## Sr₃Ta₂O₈ (R3̄m)
r2SCAN results
ρ_calc: 6.11 g/cm³
decomposition energy ΔE_d (compound minus competing phases): 95 meV atom⁻¹
E_coh per atom: 6.60 eV per atom

## Ru2GeP (P21/m)
r2SCAN results
ρ_calc: 9.10 g/cm³
decomposition energy ΔE_d (compound minus competing phases): -17 meV atom⁻¹
E_coh per atom: 5.45 eV per atom
DOS at the Fermi level: 0.25 per eV per atom

## TmFe₈Si₄ (I4/mmm)
r2SCAN results
ρ_calc: 7.38 g/cm³
decomposition energy ΔE_d (compound minus competing phases): 72 meV atom⁻¹
DOS at the Fermi level: 0.51 per eV per atom

## amorphous W59Mo31B10
r2SCAN results
remark: a learned potential made the glass; some cells are partly ordered
density d: 15.1 g/cm³

## CaMg₂As₂ (P3̄m1)
r²SCAN+rVV10 results
ρ_calc: 3.43 g/cm³
E_coh per atom: 3.53 eV per atom
measured: density = 3.4 g/cm³ (Al2CaSi2 type, X-ray density)

## a-W₆₇N₃₃
r2SCAN results
remark: a learned potential made the glass
volumetric mass density: 15.87 g/cm³
mean coordination: 9.55
bond length (mean): 2.639 Å
formation energy per atom: 0.0864 eV per atom

## KLa(O₂)₂ (C2/m)
r²SCAN+rVV10 results
ρ_calc: 4.57 g/cm³
decomposition energy ΔE_d (compound minus competing phases): 57 meV atom⁻¹
E_coh per atom: 4.78 eV per atom

## B₂TeF₆ (P2₁)
r²SCAN+rVV10 results
ρ_calc: 2.91 g/cm³
decomposition energy ΔE_d (compound minus competing phases): 40 meV atom⁻¹
E_coh per atom: 4.91 eV per atom

## Ba₂AgTaO₅ (I4/mmm)
r2SCAN results
ρ_calc: 7.43 g/cm³
decomposition energy ΔE_d (compound minus competing phases): 22 meV atom⁻¹
E_coh per atom: 5.94 eV per atom

## Mg₃Co₄GaSnGe₃ (P4/nmm)
r2SCAN results
ρ_calc: 6.26 g/cm³
decomposition energy ΔE_d (compound minus competing phases): 33 meV atom⁻¹
E_coh per atom: 3.64 eV per atom
DOS at the Fermi level: 0.39 per eV per atom

## Cu₂Mg(PO₄)₂ (P1)
r²SCAN+U results
ρ_calc: 3.99 g/cm³
decomposition energy ΔE_d (compound minus competing phases): 0 meV atom⁻¹

## CaLa₅N₆ (C2/m)
r2SCAN results
ρ_calc: 6.26 g/cm³

## amorphous 36.4Al₂O₃-34.3HfO₂-22.9SiO₂-6.4Nb₂O₅ (mol%)
r²SCAN+rVV10 results
remark: a learned potential made the glass
volumetric mass density: 4.889 g/cm³
modulus of elasticity in tension: 126.187 GPa
mean cationic coordination number ⟨CN⟩: 5.023
bond length (mean): 1.892 Å
formation energy per atom: -3.248 eV per atom

## Hf₂Ge (I4/mcm)
r2SCAN results
ρ_calc: 12.39 g/cm³
decomposition energy ΔE_d (compound minus competing phases): -55 meV atom⁻¹
E_coh per atom: 6.25 eV per atom
DOS at the Fermi level: 0.37 per eV per atom

## CaSnTe₂ (C2/c)
r²SCAN+rVV10 results
ρ_calc: 5.34 g/cm³
E_coh per atom: 3.75 eV per atom

## SiTe (P-3m1)
r²SCAN+rVV10 results
ρ_calc: 5.01 g/cm³
decomposition energy ΔE_d (compound minus competing phases): 133 meV atom⁻¹
E_coh per atom: 3.61 eV per atom
DOS at the Fermi level: 0.07 per eV per atom

## Y₄O₅ (Iba2), spin polarisation off
r2SCAN results
ρ_calc: 4.80 g/cm³
E_coh per atom: 6.95 eV per atom

## a-As₃₅Te₆₅
r²SCAN+rVV10 results
remark: a learned potential made the glass
density d: 5.49 g/cm³

## BSiGeP (P4̄)
r2SCAN results
ρ_calc: 3.710 g/cm³
mean nearest-neighbor separation: 2.112 Å
cell parameter a: 5.046 Å
c lattice constant: 10.02 Å
P–neighbour distance averaged over the 4 closest atoms: 2.329 Å

## TiNb₂O₄ (P1̄)
r²SCAN+U results
ρ_calc: 5.82 g/cm³
decomposition energy ΔE_d (compound minus competing phases): 70 meV atom⁻¹

## a-Ge₃₅Sb₁₅S₅₀
r²SCAN+rVV10 results
remark: a learned potential made the glass
density d: 3.84 g/cm³

## Cr₈PaTiSn₇As₇O₄₈ (C2)
r²SCAN+U results
ρ_calc: 6.17 g/cm³
decomposition energy ΔE_d (compound minus competing phases): 39 meV atom⁻¹

## a-Si₀.₄₂B₀.₃₁Y₀.₂₇O₀.₇₁₇N₀.₆₆₂
r²SCAN+rVV10 results
remark: a learned potential made the glass
volumetric mass density: 3.447 g/cm³
modulus of elasticity in tension: 115.515 GPa
mean cationic coordination number ⟨CN⟩: 4.328
bond length (mean): 1.904 Å
formation energy per atom: -2.176 eV per atom

## AuZnInSe3 (Cc), P1 order with 71% unlike pairs
PBEsol results
ρ_calc: 6.687 g/cm³
mean nearest-neighbor separation: 2.479 Å
cell parameter a: 7.242 Å
b lattice parameter: 12.42 Å
c lattice constant: 7.207 Å
∠(a, c) of the conventional cell: 109.8 degrees